When PbMnF6 [Fm-3m, no. 225] is calculated with r²SCAN+U shifted to the HSE06 gap, the refractive index at long wavelengths is 1.69, the electronic permittivity is 2.86, the refractive index at 589 nm is 1.76, the Abbe number is 13, the onset of direct absorption at 1 per μm is 3.88 eV and the theoretical onset above band gap is 0.00 eV.
When NpI2Cl5 [P-1, no. 2] is calculated with r²SCAN+rVV10 shifted to the HSE06 gap, the refractive index at long wavelengths is 2.74, the electronic permittivity is 7.50, the refractive index at 589 nm is 1.96, the birefringence at long wavelengths is 1.545, the birefringence at 589 nm is 1.521 and the onset of direct absorption at 1 per μm is 0.86 eV.
We ran r²SCAN+rVV10 shifted to the HSE06 gap on Sn2SiSe4 [P2_1/m, no. 11] and found that its refractive index at long wavelengths is 3.12, its electronic permittivity is 9.75, its refractive index at 589 nm is 3.83, its birefringence at long wavelengths is 0.166, its birefringence at 589 nm is 0.595 and its onset of direct absorption at 1 per μm is 1.98 eV.
We ran r²SCAN shifted to the HSE06 gap with spin–orbit coupling on FrAcPo2 [R-3m] and found that its refractive index at long wavelengths is 2.60, its electronic permittivity is 6.74, its refractive index at 589 nm is 3.16, its birefringence at long wavelengths is 0.115, its birefringence at 589 nm is 0.314 and its onset of direct absorption at 1 per μm is 1.67 eV.
When Mg3Ni5O8 [R-3m, no. 166] is calculated with r²SCAN+U shifted to the HSE06 gap, the refractive index at long wavelengths is 1.98, the electronic permittivity is 3.92, the refractive index at 589 nm is 2.02, the birefringence at long wavelengths is 0.000, the birefringence at 589 nm is 0.000 and the Abbe number is 32.
We ran r²SCAN+U+rVV10 shifted to the HSE06 gap on CdFeI4 [I-4, no. 82] and found that its refractive index at long wavelengths is 2.05, its electronic permittivity is 4.22, its refractive index at 589 nm is 2.14, its birefringence at long wavelengths is 0.021, its birefringence at 589 nm is 0.022 and its Abbe number is 16.
We ran r²SCAN+U shifted to the HSE06 gap on LiVMoF6 [P-31c] and found that its refractive index at long wavelengths is 1.59, its electronic permittivity is 2.53, its refractive index at 589 nm is 1.61, its birefringence at long wavelengths is 0.001, its birefringence at 589 nm is 0.001 and its Abbe number is 31.
When Rh(NH3)3Cl3 (triamminetrichlororhodium(III)) [P2_1/m, no. 11] is calculated with r²SCAN+rVV10 shifted to the HSE06 gap, the refractive index at long wavelengths is 1.81, the electronic permittivity is 3.29, the refractive index at 589 nm is 1.85, the birefringence at long wavelengths is 0.032, the birefringence at 589 nm is 0.037 and the Abbe number is 32. Experimentally, Rh(NH3)3Cl3 (phase not stated) has a refractive index of 1.766 (least principal value).
We ran r²SCAN+rVV10 shifted to the HSE06 gap on SeS2 (selenium disulfide) [C2, no. 5] and found that its refractive index at long wavelengths is 2.45, its electronic permittivity is 5.99, its refractive index at 589 nm is 2.75, its birefringence at long wavelengths is 0.807, its birefringence at 589 nm is 1.109 and its onset of direct absorption at 1 per μm is 2.31 eV.
We ran r²SCAN shifted to the HSE06 gap on verbeekite (palladium diselenide) and found that its refractive index at long wavelengths is 4.64, its electronic permittivity is 21.5, its refractive index at 589 nm is 5.19, its birefringence at long wavelengths is 0.590, its birefringence at 589 nm is 1.475 and its onset of direct absorption at 1 per μm is 0.76 eV.
When ErCuW2O8 [P2/c, no. 13] is calculated with r²SCAN shifted to the HSE06 gap, the refractive index at long wavelengths is 2.42, the electronic permittivity is 5.84, the refractive index at 589 nm is 2.78, the birefringence at long wavelengths is 0.334, the birefringence at 589 nm is 0.553 and the onset of direct absorption at 1 per μm is 2.29 eV.
When Rb4MgAs2 [R-3m, no. 166] is calculated with r²SCAN+rVV10 shifted to the HSE06 gap, the refractive index at long wavelengths is 2.32, the electronic permittivity is 5.39, the refractive index at 589 nm is 2.75, the birefringence at long wavelengths is 0.314, the birefringence at 589 nm is 0.755 and the onset of direct absorption at 1 per μm is 1.45 eV.
When Li3CrNp2Se6 [C2/m, no. 12] is calculated with r²SCAN shifted to the HSE06 gap, the refractive index at long wavelengths is 2.91, the electronic permittivity is 8.47, the refractive index at 589 nm is 2.29, the birefringence at long wavelengths is 0.636, the birefringence at 589 nm is 0.705 and the onset of direct absorption at 1 per μm is 1.20 eV.
We ran r²SCAN+rVV10 shifted to the HSE06 gap on TaS3 (tantalum trisulfide) [P2_1/m, no. 11] and found that its refractive index at long wavelengths is 3.68, its electronic permittivity is 13.6, its refractive index at 589 nm is 4.10, its birefringence at long wavelengths is 1.136, its birefringence at 589 nm is 1.916 and its onset of direct absorption at 1 per μm is 0.88 eV.
We ran r²SCAN+rVV10 shifted to the HSE06 gap on Ca2LaPaS6 [R3, no. 146] and found that its refractive index at long wavelengths is 2.30, its electronic permittivity is 5.29, its refractive index at 589 nm is 2.43, its birefringence at long wavelengths is 0.003, its birefringence at 589 nm is 0.001 and its Abbe number is 13.
When Rb2NaCo(CN)6 [P2_1/c, no. 14] is calculated with r²SCAN shifted to the HSE06 gap, the refractive index at long wavelengths is 1.60, the electronic permittivity is 2.56, the refractive index at 589 nm is 1.62, the birefringence at long wavelengths is 0.008, the birefringence at 589 nm is 0.009 and the Abbe number is 52.
We ran r²SCAN+rVV10 shifted to the HSE06 gap on TlHgI [P4/nmm, no. 129] and found that its refractive index at long wavelengths is 3.01, its electronic permittivity is 9.07, its refractive index at 589 nm is 3.88, its birefringence at long wavelengths is 0.071, its birefringence at 589 nm is 0.402 and its onset of direct absorption at 1 per μm is 2.02 eV.
We ran r²SCAN shifted to the HSE06 gap on NaPbInF6 [P42nm] and found that its refractive index at long wavelengths is 1.55, its electronic permittivity is 2.41, its refractive index at 589 nm is 1.57, its birefringence at long wavelengths is 0.031, its birefringence at 589 nm is 0.032 and its Abbe number is 41.
When M'-YTaO4 [P2/c] is calculated with r²SCAN shifted to the HSE06 gap, the refractive index at long wavelengths is 2.03, the electronic permittivity is 4.13, the refractive index at 589 nm is 2.07, the birefringence at long wavelengths is 0.109, the birefringence at 589 nm is 0.118 and the Abbe number is 43.
When KLiOsBr6 [P-31c, no. 163] is calculated with r²SCAN+rVV10 shifted to the HSE06 gap, the refractive index at long wavelengths is 2.09, the electronic permittivity is 4.38, the refractive index at 589 nm is 1.93, the birefringence at long wavelengths is 0.070, the birefringence at 589 nm is 0.060 and the onset of direct absorption at 1 per μm is 1.45 eV.
When NaBiSnS3 [P2_1/m, no. 11] is calculated with r²SCAN shifted to the HSE06 gap with spin–orbit coupling, the refractive index at long wavelengths is 3.08, the electronic permittivity is 9.49, the refractive index at 589 nm is 3.63, the birefringence at long wavelengths is 0.113, the birefringence at 589 nm is 0.452 and the onset of direct absorption at 1 per μm is 1.60 eV.
When CsCdPuS3 [Cmcm, no. 63] is calculated with r²SCAN+rVV10 shifted to the HSE06 gap, the refractive index at long wavelengths is 2.11, the electronic permittivity is 4.43, the refractive index at 589 nm is 2.19, the birefringence at long wavelengths is 0.150, the birefringence at 589 nm is 0.198 and the onset of direct absorption at 1 per μm is 2.92 eV.
When Cs2NaLuF6 [Fm-3m, no. 225] is calculated with r²SCAN shifted to the HSE06 gap, the refractive index at long wavelengths is 1.49, the electronic permittivity is 2.23, the refractive index at 589 nm is 1.50, the Abbe number is 100, the onset of direct absorption at 1 per μm is 9.16 eV and the theoretical onset above band gap is 0.12 eV.
When Tl2CeU3O12 [R-3m, no. 166] is calculated with r²SCAN shifted to the HSE06 gap, the refractive index at long wavelengths is 2.05, the electronic permittivity is 4.19, the refractive index at 589 nm is 2.13, the birefringence at long wavelengths is 0.044, the birefringence at 589 nm is 0.042 and the Abbe number is 17.
When TlBa3US6 [R-3c, no. 167] is calculated with r²SCAN+rVV10 shifted to the HSE06 gap, the refractive index at long wavelengths is 2.40, the electronic permittivity is 5.74, the refractive index at 589 nm is 2.59, the birefringence at long wavelengths is 0.066, the birefringence at 589 nm is 0.078 and the onset of direct absorption at 1 per μm is 2.56 eV.
When Ag9Ge2O8(NO3) [P1, no. 1] is calculated with r²SCAN shifted to the HSE06 gap, the refractive index at long wavelengths is 2.22, the electronic permittivity is 4.95, the refractive index at 589 nm is 2.40, the birefringence at long wavelengths is 0.123, the birefringence at 589 nm is 0.195 and the onset of direct absorption at 1 per μm is 1.63 eV.
We ran r²SCAN shifted to the HSE06 gap on Na2PbTcF8 [P2/m, no. 10] and found that its refractive index at long wavelengths is 1.61, its electronic permittivity is 2.60, its refractive index at 589 nm is 1.64, its birefringence at long wavelengths is 0.059, its birefringence at 589 nm is 0.069 and its Abbe number is 33.
When Rb2IF [P4/nmm, no. 129] is calculated with r²SCAN+rVV10 shifted to the HSE06 gap, the refractive index at long wavelengths is 1.64, the electronic permittivity is 2.68, the refractive index at 589 nm is 1.66, the birefringence at long wavelengths is 0.012, the birefringence at 589 nm is 0.014 and the Abbe number is 33.
We ran r²SCAN+U+rVV10 shifted to the HSE06 gap on NiCl3 (nickel trichloride) [P312, no. 149] and found that its refractive index at long wavelengths is 2.47, its electronic permittivity is 6.08, its refractive index at 589 nm is 3.14, its birefringence at long wavelengths is 0.115, its birefringence at 589 nm is 0.071 and its onset of direct absorption at 1 per μm is 1.89 eV.
When W2MoSe4S2 [P3m1, no. 156] is calculated with r²SCAN+rVV10 shifted to the HSE06 gap, the refractive index at long wavelengths is 3.45, the electronic permittivity is 11.9, the refractive index at 589 nm is 4.32, the birefringence at long wavelengths is 0.749, the birefringence at 589 nm is 1.559 and the onset of direct absorption at 1 per μm is 1.74 eV.
When TlBeSbCl6 [P3, no. 143] is calculated with r²SCAN+rVV10 shifted to the HSE06 gap, the refractive index at long wavelengths is 1.90, the electronic permittivity is 3.59, the refractive index at 589 nm is 1.95, the birefringence at long wavelengths is 0.079, the birefringence at 589 nm is 0.089 and the Abbe number is 25.
When Rb2AgSrCl5 [Cmc2_1, no. 36] is calculated with r²SCAN+rVV10 shifted to the HSE06 gap, the refractive index at long wavelengths is 1.67, the electronic permittivity is 2.80, the refractive index at 589 nm is 1.70, the birefringence at long wavelengths is 0.014, the birefringence at 589 nm is 0.016 and the Abbe number is 43.